First-principles data

r²SCAN+rVV10 gives NbWSSe<sub>3</sub> [P3m1] a unit cell volume (Z = 2) of 249.5 Å³ and a volume per atom of 20.79 Å³. optB88-vdW gives SrCuZnGe<sub>2</sub> [I-4m2] a unit-cell volume of 196.7 Å³, a number of formula units Z of 2 and a volume per atom of 19.67 Å³.